We ran r²SCAN+rVV10 on InSiS3 in P-31m (at 600 K) and found that its frequency below which heat is carried (50%) is 37 cm-1 and its frequency below which heat is carried (90%) is 87 cm-1.